Q: What does r2SCAN give for orthorhombic Ge₂SCl₂ in No. 63?
A: The calculated bandgap is 0.7 eV.

Task: estimate the PBE+D3 result for a sheet of ZnSnBr6 in R3 (2 layers).
Answer: cleaving energy 0.2 J m⁻²

Q: What does r2SCAN give for tetragonal Sc₂Pb in No. 129?
A: The ρ is 6.73 g cm⁻³, the cohesive energy is 4.14 eV/atom and the Fermi-level density of states is 0.509 per eV per atom.

Q: What does PET-OMAD-S (machine-learned potential) give for trigonal In₂PSb in No. 156?
A: The E_form is -0.1 eV/atom.

Q: What does r2SCAN+rVV10 give for ZrHfSi2 in Pmmm (on the lattice of ZrTiSi2)?
A: The N(E) within ~0.2 eV of EF is 0.371 states/eV per atom and the mean Fermi speed is 5.819 10⁵ m/s.

Q: What does HSE06 give for tetragonal LiBiO₂ in No. 99?
A: The calculated bandgap is 2.3 eV.

Q: What does r2SCAN give for monoclinic Sc₄YAlN₆ in No. 12?
A: The E_form is -1.9 eV/atom.

Q: What does PET-OMat-S (machine-learned potential) give for tetragonal GaAlN₂ in No. 123 (20 GPa)?
A: The mean phonon thermal conductivity κph at a temperature of 300 K is 46.02 W m⁻¹ K⁻¹, the phonon thermal conductivity κph in the plane normal to c at 300 K is 48.79 W m⁻¹ K⁻¹, the lattice thermal conductivity parallel to c (300 K) is 40.46 W m⁻¹ K⁻¹ and the mean κ_lat of the monoisotopic crystal at T = 300 K is 46.66 W m⁻¹ K⁻¹.